First-principles data

formula  space group  theory  remark  carrier thermal conductivity at 300 K according to the Wiedemann–Franz law [W/m-K]  bulk modulus divided by modulus of rigidity  longitudinal elastic wave velocity (vl) [km/s]  sound velocity vT (shear mode) [km/s]  mean sound speed [km/s]  Debye temperature [K]  minimum lattice thermal conductivity κ_min [W/m-K]
Y4GaGe3  Pmm2  DFT-r2SCAN  metallic, and in good metals electrons carry most of the heat  22  1.38  5.30  3.22  3.55  372  0.81
CaAg5In  I-4m2  DFT-r2SCAN  metallic, and in good metals electrons carry most of the heat  45  3.76  3.58  1.59  1.79  196  0.51